{"formula": "GaFeRh2", "sg": "P4/mmm", "xc": "r2SCAN", "field gradient Vzz (Rh) [×10²¹ V/m²]": 1.13, "field gradient's asymmetry (Rh)": 0.91, "field gradient Vzz (Fe) [×10²¹ V/m²]": 1.54, "field gradient's asymmetry (Fe)": 0.00, "field gradient Vzz (Ga) [×10²¹ V/m²]": 2.15, "field gradient's asymmetry (Ga)": 0.00}
{"formula": "CuIr2Ru", "sg": "P4/mmm", "xc": "r2SCAN", "field gradient Vzz (Ru) [×10²¹ V/m²]": -2.90, "field gradient's asymmetry (Ru)": 0.00, "quadrupole coupling size (Ru) [MHz]": 32.3, "highest NQR line (Ru) [MHz]": 9.68, "field gradient Vzz (Cu) [×10²¹ V/m²]": 0.81, "field gradient's asymmetry (Cu)": 0.00}
{"formula": "Pu2Tl2Br7", "sg": "Cmmm", "xc": "r2SCAN+U", "field gradient Vzz (Tl) [×10²¹ V/m²]": 1.32, "field gradient's asymmetry (Tl)": 0.37}
{"formula": "Ga3Ru2CoSc3", "sg": "P-62m", "xc": "r2SCAN", "field gradient Vzz (Sc) [×10²¹ V/m²]": 1.63, "field gradient's asymmetry (Sc)": 0.25, "quadrupole coupling size (Sc) [MHz]": 8.69, "highest NQR line (Sc) [MHz]": 1.85, "field gradient Vzz (Co) [×10²¹ V/m²]": 9.90, "field gradient's asymmetry (Co)": 0.00}
{"formula": "ZnTi2N", "sg": "P63/mmc", "xc": "r2SCAN", "field gradient Vzz (Ti) [×10²¹ V/m²]": 2.02, "field gradient's asymmetry (Ti)": 0.00, "quadrupole coupling size (Ti) [MHz]": 12.1, "highest NQR line (Ti) [MHz]": 2.58, "field gradient Vzz (Zn) [×10²¹ V/m²]": -9.74, "field gradient's asymmetry (Zn)": 0.00}
{"formula": "ZrCl", "sg": "P-3m1", "xc": "r2SCAN+rVV10", "field gradient Vzz (Zr) [×10²¹ V/m²]": -4.87, "field gradient's asymmetry (Zr)": 0.00, "quadrupole coupling size (Zr) [MHz]": 20.7, "highest NQR line (Zr) [MHz]": 6.22, "field gradient Vzz (Cl) [×10²¹ V/m²]": 1.61, "field gradient's asymmetry (Cl)": 0.00}
{"formula": "Cd2AsBr", "sg": "I-42d", "xc": "r2SCAN+rVV10", "field gradient Vzz (Cd) [×10²¹ V/m²]": -22.7, "field gradient's asymmetry (Cd)": 0.30, "field gradient Vzz (As) [×10²¹ V/m²]": 0.79, "field gradient's asymmetry (As)": 0.00, "quadrupole coupling size (As) [MHz]": 5.94, "highest NQR line (As) [MHz]": 2.97}
{"formula": "C4H3O2N2I", "sg": "P21", "xc": "r2SCAN+rVV10", "field gradient Vzz (I) [×10²¹ V/m²]": 118, "field gradient's asymmetry (I)": 0.10, "quadrupole coupling size (I) [MHz]": 1965, "highest NQR line (I) [MHz]": 588}
{"formula": "Hf2CuSi", "sg": "P21/m", "xc": "r2SCAN", "field gradient Vzz (Cu) [×10²¹ V/m²]": 1.32, "field gradient's asymmetry (Cu)": 0.68, "quadrupole coupling size (Cu) [MHz]": 7.00, "highest NQR line (Cu) [MHz]": 3.76, "field gradient Vzz (Si) [×10²¹ V/m²]": -0.24, "field gradient's asymmetry (Si)": 0.33}
{"formula": "Bi3Te", "sg": "Pmmn", "xc": "r2SCAN+rVV10", "field gradient Vzz (Te) [×10²¹ V/m²]": 0.75, "field gradient's asymmetry (Te)": 0.04}
{"formula": "LaSeF", "sg": "Pnma", "xc": "r2SCAN+rVV10", "field gradient Vzz (F) [×10²¹ V/m²]": -1.21, "field gradient's asymmetry (F)": 0.37}
{"formula": "PdVTi", "sg": "P4/nmm", "xc": "r2SCAN", "field gradient Vzz (Ti) [×10²¹ V/m²]": -0.44, "field gradient's asymmetry (Ti)": 0.80, "quadrupole coupling size (Ti) [MHz]": 2.65, "highest NQR line (Ti) [MHz]": 0.529, "field gradient Vzz (V) [×10²¹ V/m²]": 2.53, "field gradient's asymmetry (V)": 0.02}
{"formula": "Ti6RuRh5", "sg": "Immm", "xc": "r2SCAN", "field gradient Vzz (Ru) [×10²¹ V/m²]": -2.47, "field gradient's asymmetry (Ru)": 0.22, "quadrupole coupling size (Ru) [MHz]": 27.5, "highest NQR line (Ru) [MHz]": 8.16}
{"formula": "SiBiP", "sg": "P3m1", "xc": "r2SCAN+rVV10", "field gradient Vzz (P) [×10²¹ V/m²]": -4.11, "field gradient's asymmetry (P)": 0.01}
{"formula": "C4H4ClNOS", "sg": "P21/c", "xc": "r2SCAN+rVV10", "field gradient Vzz (O) [×10²¹ V/m²]": -12.3, "field gradient's asymmetry (O)": 0.68, "quadrupole coupling size (O) [MHz]": 7.63, "highest NQR line (O) [MHz]": 2.13, "field gradient Vzz (N) [×10²¹ V/m²]": -9.81, "field gradient's asymmetry (N)": 0.42}
{"formula": "SnAg2Sc", "sg": "Pmmn", "xc": "r2SCAN", "field gradient Vzz (Sc) [×10²¹ V/m²]": -1.23, "field gradient's asymmetry (Sc)": 1, "quadrupole coupling size (Sc) [MHz]": 6.55, "highest NQR line (Sc) [MHz]": 1.25, "field gradient Vzz (Ag) [×10²¹ V/m²]": 3.52, "field gradient's asymmetry (Ag)": 0.27}